First-principles data

PdPtFe₆ (space group P6̄m2, No. 187) | PBEsol (remark: doubtful: it relaxed to a cell whose proportions differ from the given one's by over 8%) | density of states within about 0.2 eV of the Fermi energy 1.610 states/eV per atom | electron spin polarization in an energy window around EF 59.53 % | largest single-site spin moment (m_max) 1.251 Bohr magnetons
NbSnPtTe₆ (space group R3, No. 146), (0001) in-plane biaxial strain of -1% | HISS | density of states within about 0.2 eV of the Fermi energy 0.356 states/eV per atom
Sr₃In₂SnGe (space group Imm2, No. 44) | r2SCAN+SOC | density of states within about 0.2 eV of the Fermi energy 0.277 states/eV per atom
BaSrAu3Pb4As (space group Pmm2) | r2SCAN+SOC | density of states within about 0.2 eV of the Fermi energy 0.440 states/eV per atom
Hf₂Zr₃N₄ (space group P3̄m1, No. 164) | LDA | density of states within about 0.2 eV of the Fermi energy 0.512 states/eV per atom
Zr₃FeO (space group Pm3̄m, No. 221), in the Zr₃TiO lattice | rSCAN | density of states within about 0.2 eV of the Fermi energy 0.824 states/eV per atom | electron spin polarization in an energy window around EF -24.84 % | largest single-site spin moment (m_max) 3.096 Bohr magnetons
Hf₂MoTiN₂ (space group Amm2, No. 38) | OFR2 | density of states within about 0.2 eV of the Fermi energy 0.512 states/eV per atom
MgTiAuZn (space group F4̄3m, No. 216) | MS-PBEl | density of states within about 0.2 eV of the Fermi energy 0.476 states/eV per atom | average band velocity magnitude at EF 4.300 10⁵ m/s